Calculations on Ta4 V9 in R-3m with r2SCAN yield a PDOS(E_F) of tantalum 5d orbitals per eV per atom of Ta of 0.59 and a PDOS(E_F) of vanadium 3d orbitals per eV per atom of V of 0.89.
Calculations on Bi1 In2 Mn1 Se6 in C2/c with r²SCAN+rVV10 yield a PDOS(E_F) of bismuth 6s orbitals per eV per atom of Bi of 0.013, a PDOS(E_F) of bismuth 6p orbitals per eV per atom of Bi of 0.011, a PDOS(E_F) of manganese 3d orbitals per eV per atom of Mn of 0.23, a PDOS(E_F) of indium 5s orbitals per eV per atom of In of 0.007, a PDOS(E_F) of indium 5p orbitals per eV per atom of In of 0.015 and a PDOS(E_F) of selenium 4p orbitals per eV per atom of Se of 0.15.
Calculations on 2H-AgNiO2 in P63/mmc with r²SCAN+U yield a PDOS(E_F) of silver 4d orbitals per eV per atom of Ag of 0.13, a PDOS(E_F) of nickel 3d orbitals per eV per atom of Ni of 0.34 and a PDOS(E_F) of oxygen 2p orbitals per eV per atom of O of 0.39.
With r2SCAN, we obtain for Cu2 Sc8 Zn1 in C2/m a PDOS(E_F) of scandium 3d orbitals per eV per atom of Sc of 0.92, a PDOS(E_F) of copper 3d orbitals per eV per atom of Cu of 0.082 and a PDOS(E_F) of zinc 3d orbitals per eV per atom of Zn of 0.025.
With r2SCAN, we obtain for Ag4 Al1 Ca2 Ga3 in P-4m2 a PDOS(E_F) of calcium 3d orbitals per eV per atom of Ca of 0.47, a PDOS(E_F) of silver 4d orbitals per eV per atom of Ag of 0.079, a PDOS(E_F) of gallium 4s orbitals per eV per atom of Ga of 0.050, a PDOS(E_F) of gallium 4p orbitals per eV per atom of Ga of 0.73 and a PDOS(E_F) of aluminum 3p orbitals per eV per atom of Al of 0.47.
With r2SCAN, we obtain for Ca4Y3S8 in C2/m a PDOS(E_F) of calcium 3d orbitals per eV per atom of Ca of 0.14, a PDOS(E_F) of yttrium 4d orbitals per eV per atom of Y of 0.54 and a PDOS(E_F) of sulfur 3p orbitals per eV per atom of S of 0.019.
Calculations on Ga1 Ge3 La2 Pd4 in P-4m2 with r2SCAN yield a PDOS(E_F) of lanthanum 5d orbitals per eV per atom of La of 0.83, a PDOS(E_F) of lanthanum 4f orbitals per eV per atom of La of 0.085, a PDOS(E_F) of palladium 4d orbitals per eV per atom of Pd of 0.30, a PDOS(E_F) of gallium 4s orbitals per eV per atom of Ga of 0.041, a PDOS(E_F) of gallium 4p orbitals per eV per atom of Ga of 0.53 and a PDOS(E_F) of germanium 4s orbitals per eV per atom of Ge of 0.033.
With r²SCAN+rVV10, we obtain for Ba1 Cu1 S3 Sr1 in Cmcm a PDOS(E_F) of barium 5d orbitals per eV per atom of Ba of 0.090, a PDOS(E_F) of strontium 4d orbitals per eV per atom of Sr of 0.11, a PDOS(E_F) of copper 3d orbitals per eV per atom of Cu of 1.02 and a PDOS(E_F) of sulfur 3p orbitals per eV per atom of S of 0.79.
Calculations on Bi1 Ge1 S5 Sr2 in Cmc21 with r²SCAN+rVV10 yield a PDOS(E_F) of strontium 4d orbitals per eV per atom of Sr of 0.006, a PDOS(E_F) of bismuth 6s orbitals per eV per atom of Bi of 0.001, a PDOS(E_F) of bismuth 6p orbitals per eV per atom of Bi of 0.015, a PDOS(E_F) of germanium 4s orbitals per eV per atom of Ge of 0.096, a PDOS(E_F) of germanium 4p orbitals per eV per atom of Ge of 0.057 and a PDOS(E_F) of sulfur 3p orbitals per eV per atom of S of 0.027.
With r2SCAN, we obtain for Cu3 Fe1 Pd4 in C2/m a PDOS(E_F) of iron 3d orbitals per eV per atom of Fe of 0.89, a PDOS(E_F) of palladium 4d orbitals per eV per atom of Pd of 0.36 and a PDOS(E_F) of copper 3d orbitals per eV per atom of Cu of 0.11.
With r2SCAN, we obtain for Er5 Ni1 Pb3 in P63/mcm a PDOS(E_F) of erbium 5d orbitals per eV per atom of Er of 0.95, a PDOS(E_F) of nickel 3d orbitals per eV per atom of Ni of 0.39, a PDOS(E_F) of lead 6s orbitals per eV per atom of Pb of 0.018 and a PDOS(E_F) of lead 6p orbitals per eV per atom of Pb of 0.21.
Calculations on Ag4 In1 La5 in P4/mmm with r2SCAN yield a PDOS(E_F) of lanthanum 5d orbitals per eV per atom of La of 1.04, a PDOS(E_F) of lanthanum 4f orbitals per eV per atom of La of 0.10, a PDOS(E_F) of silver 4d orbitals per eV per atom of Ag of 0.061, a PDOS(E_F) of indium 5s orbitals per eV per atom of In of 0.045 and a PDOS(E_F) of indium 5p orbitals per eV per atom of In of 0.26.
With r2SCAN, we obtain for Na3CeRh2Se6 in C2/m a PDOS(E_F) of cerium 5d orbitals per eV per atom of Ce of 0.021, a PDOS(E_F) of cerium 4f orbitals per eV per atom of Ce of 3.03, a PDOS(E_F) of rhodium 4d orbitals per eV per atom of Rh of 0.15 and a PDOS(E_F) of selenium 4p orbitals per eV per atom of Se of 0.036.
With r2SCAN, we obtain for Cu4 Gd1 Tl1 in F-43m a PDOS(E_F) of gadolinium 5d orbitals per eV per atom of Gd of 0.018, a PDOS(E_F) of gadolinium 4f orbitals per eV per atom of Gd of 0.001, a PDOS(E_F) of copper 3d orbitals per eV per atom of Cu of 0.003, a PDOS(E_F) of thallium 6s orbitals per eV per atom of Tl of 0.00 and a PDOS(E_F) of thallium 6p orbitals per eV per atom of Tl of 0.024.
Calculations on Al3 C3 Nb2 Sc4 in C2/c with r2SCAN yield a PDOS(E_F) of scandium 3d orbitals per eV per atom of Sc of 0.61, a PDOS(E_F) of niobium 4d orbitals per eV per atom of Nb of 0.76, a PDOS(E_F) of aluminum 3p orbitals per eV per atom of Al of 0.36 and a PDOS(E_F) of carbon 2p orbitals per eV per atom of C of 0.13.
With r2SCAN, we obtain for Ta3Nb4Mo4 in C2/m a PDOS(E_F) of tantalum 5d orbitals per eV per atom of Ta of 0.89, a PDOS(E_F) of niobium 4d orbitals per eV per atom of Nb of 0.81 and a PDOS(E_F) of molybdenum 4d orbitals per eV per atom of Mo of 0.55.
Calculations on Sc6Sn2BiTe3 in C2/m with r²SCAN+rVV10 yield a PDOS(E_F) of scandium 3d orbitals per eV per atom of Sc of 0.40, a PDOS(E_F) of tin 5s orbitals per eV per atom of Sn of 0.001, a PDOS(E_F) of tin 5p orbitals per eV per atom of Sn of 0.098, a PDOS(E_F) of bismuth 6s orbitals per eV per atom of Bi of 0.002, a PDOS(E_F) of bismuth 6p orbitals per eV per atom of Bi of 0.068 and a PDOS(E_F) of tellurium 5s orbitals per eV per atom of Te of 0.002.
With r2SCAN, we obtain for Ru2 Si2 Zn1 in P4/mbm a PDOS(E_F) of ruthenium 4d orbitals per eV per atom of Ru of 0.60, a PDOS(E_F) of zinc 3d orbitals per eV per atom of Zn of 0.012 and a PDOS(E_F) of silicon 3p orbitals per eV per atom of Si of 0.15.
Calculations on Ba6 In2 P1 in P21/c with r2SCAN yield a PDOS(E_F) of barium 5d orbitals per eV per atom of Ba of 0.29, a PDOS(E_F) of indium 5s orbitals per eV per atom of In of 0.008, a PDOS(E_F) of indium 5p orbitals per eV per atom of In of 0.46 and a PDOS(E_F) of phosphorus 3p orbitals per eV per atom of P of 0.049.
Calculations on Al15 Ca2 Mg2 in R-3m with r2SCAN yield a PDOS(E_F) of calcium 3d orbitals per eV per atom of Ca of 0.29 and a PDOS(E_F) of aluminum 3p orbitals per eV per atom of Al of 0.25.
Calculations on L12 Ni3Pd in Pm-3m with r2SCAN yield a PDOS(E_F) of nickel 3d orbitals per eV per atom of Ni of 1.37 and a PDOS(E_F) of palladium 4d orbitals per eV per atom of Pd of 0.48.
Calculations on Ac1 Ce1 O2 Sb1 in I4mm with r2SCAN yield a PDOS(E_F) of oxygen 2p orbitals per eV per atom of O of 0.034.
Calculations on Ag1 In2 Sr1 in R-3m with r2SCAN yield a PDOS(E_F) of strontium 4d orbitals per eV per atom of Sr of 0.41, a PDOS(E_F) of silver 4d orbitals per eV per atom of Ag of 0.051, a PDOS(E_F) of indium 5s orbitals per eV per atom of In of 0.041 and a PDOS(E_F) of indium 5p orbitals per eV per atom of In of 0.47.
With r²SCAN+rVV10, we obtain for Ce3 K1 S6 in P21/m a PDOS(E_F) of cerium 5d orbitals per eV per atom of Ce of 0.015, a PDOS(E_F) of cerium 4f orbitals per eV per atom of Ce of 3.40 and a PDOS(E_F) of sulfur 3p orbitals per eV per atom of S of 0.022.